Simulation summary

Formula & Symmetry & Theory & Result \\
\hline
Zr5Ru3 & P4/mmm & hybrid DFT (HSE06) & conventional cell volume 147.7 Å³; number of formula units Z 1 \\
lanthanum tantalum nitride La3Ta2N6 & I4/mmm, #139 & DFT (PBE) & cell volume V 337.3 Å³; number of formula units Z 2 \\
zinc-blende Si0.5Ge0.5 & - & PET-OMAD-S (machine-learned potential) & volume of the conventional unit cell (8 atoms) 169.6 Å³; volume per atom 21.20 Å³ \\
Sn2MgO3 & Cmm2 & SevenNet-0 (machine-learned potential) & cell volume V 464.7 Å³; number of atoms in the cell 24; volume per atom 19.36 Å³ \\
Mg2NF & Fd-3m, #227 & PET-MAD-S 1.6 (machine-learned potential) & cell volume 698.8 Å³; number of atoms in the cell 64; volume per atom 10.92 Å³ \\
lithium strontium silver silicide Li16Sr6AgSi6 & Fm-3m, #225 & DFT (r2SCAN) & unit cell volume (116 atoms) 2435 Å³ \\
Ag2ZnSiS2Te2 & Fmm2, #42 & hybrid DFT (HSE06) & cell volume (32 atoms) 815.1 Å³ \\
AgAlSe2 & P3m1 & DFT (r2SCAN) & conventional cell volume 85.47 Å³; number of atoms in the cell 4; volume per atom 21.37 Å³ \\
CaLa2TiO6 & P21/c & r2SCAN+rVV10 & cell volume (Z = 2) 269.0 Å³ \\
NaLi3PtO4 & P1 & MACE-MPA-0 (machine-learned potential) & cell volume V 214.6 Å³; number of atoms in the cell 18; volume per atom 11.92 Å³ \\
barium strontium niobium oxide BaSr4Nb4O15 & P3m1, #156 & hybrid DFT (HSE06) & unit-cell volume (24 atoms) 324.1 Å³ \\
MgCN2 & R-3m, #166 & MACE-MPA-0 (machine-learned potential) & unit cell volume (hexagonal axes, Z = 3) 138.2 Å³ \\